Simulation summary

[r2SCAN meta-GGA] delafossite ScCuO2 (space group R-3m), neutral Sc monovacancy (VSc), scandium-rich environment: formation energy before geometry optimization = 12.57 eV, change in net magnetisation = 3 μ_B
[r2SCAN meta-GGA] Sn6Ru4Ca (space group I-42m), neutral Sn monovacancy (VSn), Sn-rich chemical potentials, position 8i, (x, y, z) = (0.18, 0.18, 0.71): formation energy before geometry optimization = 3.51 eV, change in net magnetisation = 0.0 μ_B
[r2SCAN meta-GGA] ZnCr2Se4 (space group Fd-3m), neutral Zn vacancy, Zn-rich: formation energy before geometry optimization = 2.55 eV, change in net magnetisation = -2 μ_B
[r2SCAN meta-GGA] Heusler ZnNi2Ge, neutral Zn monovacancy (VZn), zinc-rich environment (remark: ends as Ni on Zn's site beside a vacancy of Ni): formation energy before geometry optimization = 0.72 eV, change in net magnetisation = 0.0 μ_B
[r2SCAN meta-GGA] CuZrSi (space group Pnma), neutral Zr monovacancy (VZr), zirconium-rich environment: formation energy before geometry optimization = 3.83 eV, change in net magnetisation = 0.0 μ_B
[r2SCAN meta-GGA] Fe12Sm2P7 (space group P-6), neutral P monovacancy (VP), 1e, (x, y, z) = (2/3, 1/3, 0), μ_P at the P-rich limit: formation energy before geometry optimization = 2.89 eV
[r2SCAN meta-GGA] Ag2CO3 (space group P2_1/m), neutral C monovacancy (VC), carbon-rich environment: formation energy before geometry optimization = 9.08 eV
[r2SCAN meta-GGA] Ga5Ni6Mg (space group Cmmm), neutral Mg monovacancy (VMg), magnesium-rich environment (remark: ends as Ni on Mg's site beside a vacancy of Ni): formation energy before geometry optimization = 1.77 eV, change in net magnetisation = 0.0 μ_B